1. a-Y$_{40}$O$_{60}$, $\mathrm{Mo_{Y}}$ defect, ⟨…⟩ over sites: HSE (remark: this method missed its lab check; a learned potential made the glass) vertical level above valence band (charge +1 to +2) 1.50 eV, vertical level below conduction band (charge +1 to +2) 3.69 eV, vertical level above valence band (charge +1 to 0) 4.46 eV, vertical level below conduction band (charge +1 to 0) 0.77 eV, vertical level above valence band (charge 0 to +1) 1.93 eV, vertical level below conduction band (charge 0 to +1) 3.26 eV